First-principles data

compound, space group, method, G [GPa], Young modulus [GPa], Poisson's ratio ν, volumetric mass density [g/cm³], inverse volume compressibility [GPa], universal anisotropy index A^U
Nb2Mn3Si, No. 194, DFT-r2SCAN, 113, 279, 0.24, 7.67, 180, 0.03
AgCu2GaS4, I-42m, DFT-r2SCAN, 17.4, 48.7, 0.40, 4.67, 80.0, 2.4